First-principles data

We ran r2SCAN, harmonic on Sc2Fe3Co [R-3m] and found that its ω_upper/ω_lower of the lowest phonon gap (r2SCAN, 1 if none) is 1, its zero-point energy (ZPE) calculated with r2SCAN is 39.1 meV per atom and its r2SCAN phonon entropy S_ph(298 K) is 159.6 J/(mol K).

When scheelite-type CaZnF4 is calculated with r2SCAN, harmonic, the ω_upper/ω_lower of the lowest phonon gap (r2SCAN, 1 if none) is 1.02, the zero-point energy (ZPE) calculated with r2SCAN is 47.5 meV per atom and the r2SCAN phonon entropy S_ph(298 K) is 153.6 J/(mol K).

We ran r2SCAN, harmonic on Sc6Zr2N7 [Fm-3m] (element: Zr) and found that its ω_upper/ω_lower of the lowest phonon gap (r2SCAN, 1 if none) is 1.05, its zero-point energy (ZPE) calculated with r2SCAN is 66.8 meV per atom, its r2SCAN phonon entropy S_ph(298 K) is 246 J/(mol K), its Zr phonon band center from r2SCAN is 205 cm⁻¹, its zirconium mean force constant ⟨F⟩ calculated with r2SCAN is 249 N/m and its r2SCAN rms vibrational amplitude of Zr per Cartesian direction at 0 K is 0.0316 Å.

When Os4Te3Se5 [R3] (element: Te) is calculated with r2SCAN+rVV10, harmonic, the ω_upper/ω_lower of the lowest phonon gap (r2SCAN, 1 if none) is 1, the zero-point energy (ZPE) calculated with r2SCAN is 34.0 meV per atom, the r2SCAN phonon entropy S_ph(298 K) is 362 J/(mol K), the Te phonon band center from r2SCAN is 180 cm⁻¹, the tellurium mean force constant ⟨F⟩ calculated with r2SCAN is 265 N/m and the r2SCAN rms vibrational amplitude of Te per Cartesian direction at 0 K is 0.0289 Å.

When YNbB4 [P6/mmm] is calculated with r2SCAN, harmonic, the ω_upper/ω_lower of the lowest phonon gap (r2SCAN, 1 if none) is 1.39, the zero-point energy (ZPE) calculated with r2SCAN is 87.8 meV per atom and the r2SCAN phonon entropy S_ph(298 K) is 76.2 J/(mol K).

We ran r2SCAN+rVV10, harmonic on Y2PtSe5 [Pbam] and found that its ω_upper/ω_lower of the lowest phonon gap (r2SCAN, 1 if none) is 1, its zero-point energy (ZPE) calculated with r2SCAN is 26.8 meV per atom and its r2SCAN phonon entropy S_ph(298 K) is 292.0 J/(mol K).

We ran r2SCAN, harmonic on Fe5CoGe2 [Pn-3m] and found that its ω_upper/ω_lower of the lowest phonon gap (r2SCAN, 1 if none) is 1, its zero-point energy (ZPE) calculated with r2SCAN is 37.1 meV per atom and its r2SCAN phonon entropy S_ph(298 K) is 230.4 J/(mol K).

When Li10Lu10O19 [C2] is calculated with r2SCAN, harmonic, the ω_upper/ω_lower of the lowest phonon gap (r2SCAN, 1 if none) is 1, the zero-point energy (ZPE) calculated with r2SCAN is 55.0 meV per atom and the r2SCAN phonon entropy S_ph(298 K) is 901 J/(mol K).

We ran r2SCAN+rVV10, harmonic on CsK2As [Fm-3m] and found that its ω_upper/ω_lower of the lowest phonon gap (r2SCAN, 1 if none) is 1, its zero-point energy (ZPE) calculated with r2SCAN is 16.1 meV per atom and its r2SCAN phonon entropy S_ph(298 K) is 201.6 J/(mol K).

When MgN2 [R-3m] is calculated with r2SCAN, harmonic, the ω_upper/ω_lower of the lowest phonon gap (r2SCAN, 1 if none) is 2.63, the zero-point energy (ZPE) calculated with r2SCAN is 83.7 meV per atom and the r2SCAN phonon entropy S_ph(298 K) is 47.4 J/(mol K).

When half-Heusler MgAuSn [F-43m] is calculated with r2SCAN, harmonic, the ω_upper/ω_lower of the lowest phonon gap (r2SCAN, 1 if none) is 1.08, the zero-point energy (ZPE) calculated with r2SCAN is 25.3 meV per atom and the r2SCAN phonon entropy S_ph(298 K) is 117.3 J/(mol K).

When Ta4H3 [I-43d] is calculated with r2SCAN, harmonic, the ω_upper/ω_lower of the lowest phonon gap (r2SCAN, 1 if none) is 5.58, the zero-point energy (ZPE) calculated with r2SCAN is 120.4 meV per atom and the r2SCAN phonon entropy S_ph(298 K) is 147.7 J/(mol K).

We ran r2SCAN, harmonic on ThAg2 [P6/mmm] and found that its ω_upper/ω_lower of the lowest phonon gap (r2SCAN, 1 if none) is 1, its zero-point energy (ZPE) calculated with r2SCAN is 17.5 meV per atom and its r2SCAN phonon entropy S_ph(298 K) is 140.4 J/(mol K).

When NbPd2Pt [I4/mmm] is calculated with r2SCAN, harmonic, the ω_upper/ω_lower of the lowest phonon gap (r2SCAN, 1 if none) is 1, the zero-point energy (ZPE) calculated with r2SCAN is 26.3 meV per atom and the r2SCAN phonon entropy S_ph(298 K) is 144.4 J/(mol K).

We ran r2SCAN, harmonic on LaNb2Al4 [I4/mmm] and found that its ω_upper/ω_lower of the lowest phonon gap (r2SCAN, 1 if none) is 1.11, its zero-point energy (ZPE) calculated with r2SCAN is 37.7 meV per atom and its r2SCAN phonon entropy S_ph(298 K) is 202.3 J/(mol K).

We ran r2SCAN, harmonic on Ti2TaP6TeO24 [R3] and found that its ω_upper/ω_lower of the lowest phonon gap (r2SCAN, 1 if none) is 1.12, its zero-point energy (ZPE) calculated with r2SCAN is 93.1 meV per atom and its r2SCAN phonon entropy S_ph(298 K) is 551 J/(mol K).

We ran r2SCAN, harmonic on IrGe2 [Fm-3m] and found that its ω_upper/ω_lower of the lowest phonon gap (r2SCAN, 1 if none) is 1, its zero-point energy (ZPE) calculated with r2SCAN is 26.1 meV per atom and its r2SCAN phonon entropy S_ph(298 K) is 113.1 J/(mol K).

When Bi3SbSe6 [P2_1/m] is calculated with r2SCAN+rVV10, harmonic, the ω_upper/ω_lower of the lowest phonon gap (r2SCAN, 1 if none) is 1.03, the zero-point energy (ZPE) calculated with r2SCAN is 19.6 meV per atom and the r2SCAN phonon entropy S_ph(298 K) is 458 J/(mol K).

When C5A3 (pentacalcium trialuminate) (Ca5Al6O14) is calculated with r2SCAN, harmonic, the ω_upper/ω_lower of the lowest phonon gap (r2SCAN, 1 if none) is 1.07, the zero-point energy (ZPE) calculated with r2SCAN is 77.9 meV per atom and the r2SCAN phonon entropy S_ph(298 K) is 412 J/(mol K).

When LiBiBr4 [C2/m] is calculated with r2SCAN+rVV10, harmonic, the ω_upper/ω_lower of the lowest phonon gap (r2SCAN, 1 if none) is 1, the zero-point energy (ZPE) calculated with r2SCAN is 20.4 meV per atom and the r2SCAN phonon entropy S_ph(298 K) is 274.2 J/(mol K).

When Fe8Ge2Si9 [P4/mmm] is calculated with r2SCAN+rVV10, harmonic, the ω_upper/ω_lower of the lowest phonon gap (r2SCAN, 1 if none) is 1, the zero-point energy (ZPE) calculated with r2SCAN is 55.0 meV per atom and the r2SCAN phonon entropy S_ph(298 K) is 386 J/(mol K).

When LaZn2Al2 [I4/mmm] is calculated with r2SCAN, harmonic, the ω_upper/ω_lower of the lowest phonon gap (r2SCAN, 1 if none) is 1.04, the zero-point energy (ZPE) calculated with r2SCAN is 32.3 meV per atom and the r2SCAN phonon entropy S_ph(298 K) is 162.5 J/(mol K).

We ran r2SCAN, harmonic on B20 rhodium germanide (RhGe) [P2_13] and found that its ω_upper/ω_lower of the lowest phonon gap (r2SCAN, 1 if none) is 1.12, its zero-point energy (ZPE) calculated with r2SCAN is 30.8 meV per atom and its r2SCAN phonon entropy S_ph(298 K) is 67.8 J/(mol K).

When Fe4Be21B3 [R-3m] is calculated with r2SCAN, harmonic, the ω_upper/ω_lower of the lowest phonon gap (r2SCAN, 1 if none) is 1, the zero-point energy (ZPE) calculated with r2SCAN is 91.6 meV per atom and the r2SCAN phonon entropy S_ph(298 K) is 308 J/(mol K).

When Li16Ba3Te11 [R-3m] is calculated with r2SCAN+rVV10, harmonic, the ω_upper/ω_lower of the lowest phonon gap (r2SCAN, 1 if none) is 1.53, the zero-point energy (ZPE) calculated with r2SCAN is 34.6 meV per atom and the r2SCAN phonon entropy S_ph(298 K) is 1011 J/(mol K).

When BaTiN2 [P4/nmm] is calculated with r2SCAN, harmonic, the ω_upper/ω_lower of the lowest phonon gap (r2SCAN, 1 if none) is 1.08, the zero-point energy (ZPE) calculated with r2SCAN is 60.6 meV per atom and the r2SCAN phonon entropy S_ph(298 K) is 90.8 J/(mol K).

We ran r2SCAN, harmonic on Sc6O5 [C2/m] and found that its ω_upper/ω_lower of the lowest phonon gap (r2SCAN, 1 if none) is 1.24, its zero-point energy (ZPE) calculated with r2SCAN is 56.4 meV per atom and its r2SCAN phonon entropy S_ph(298 K) is 217 J/(mol K).

We ran harmonic phonons (r2SCAN, with PBEsol's Born charges) on Gd2MgO4 [Pnma] and found that its ω_upper/ω_lower of the lowest phonon gap (r2SCAN, 1 if none) is 1.02, its zero-point energy (ZPE) calculated with r2SCAN is 56.4 meV per atom, its r2SCAN phonon entropy S_ph(298 K) is 155.4 J/(mol K) and its molar heat capacity at constant volume at 298 K (harmonic, r²SCAN) is 142.8 J/(mol K).

When Fe3Cd2B [P4_132] is calculated with r2SCAN, harmonic, the ω_upper/ω_lower of the lowest phonon gap (r2SCAN, 1 if none) is 1.65, the zero-point energy (ZPE) calculated with r2SCAN is 37.3 meV per atom and the r2SCAN phonon entropy S_ph(298 K) is 189.6 J/(mol K).

When copper disulfide (CuS2) [C2/m] is calculated with r2SCAN+rVV10, harmonic, the ω_upper/ω_lower of the lowest phonon gap (r2SCAN, 1 if none) is 1.7, the zero-point energy (ZPE) calculated with r2SCAN is 38.8 meV per atom and the r2SCAN phonon entropy S_ph(298 K) is 90.9 J/(mol K).

When Ba2HgTe2 [P4/nmm] is calculated with r2SCAN+rVV10, harmonic, the ω_upper/ω_lower of the lowest phonon gap (r2SCAN, 1 if none) is 1, the zero-point energy (ZPE) calculated with r2SCAN is 13.2 meV per atom and the r2SCAN phonon entropy S_ph(298 K) is 273.0 J/(mol K).

We ran r2SCAN, harmonic on barium disulfide (BaS2) [I4/mcm] (element: Ba) and found that its ω_upper/ω_lower of the lowest phonon gap (r2SCAN, 1 if none) is 2.14, its zero-point energy (ZPE) calculated with r2SCAN is 30.8 meV per atom, its r2SCAN phonon entropy S_ph(298 K) is 109.8 J/(mol K), its Ba phonon band center from r2SCAN is 87 cm⁻¹, its barium mean force constant ⟨F⟩ calculated with r2SCAN is 71 N/m and its r2SCAN rms vibrational amplitude of Ba per Cartesian direction at 0 K is 0.0409 Å.